At the r²SCAN level, Li3Mg2ReO6 [C2/m] shows a ΔE to next VB (same spin) of 0.00 eV.
According to r2SCAN+U, RbSr2Cr2F11 [I4/mmm] has a ΔE to next VB (same spin) of 0.00 eV.
At the r2SCAN+rVV10 level, MnS2 [R-3m] shows a ΔE to next VB (same spin) of 0.00 eV.
According to r2SCAN+rVV10, K2Nd2PaSe6 [C2/m] has a ΔE to next VB (same spin) of 1.77 eV and an energy distance to the opposite-spin VBM of 1.77 eV.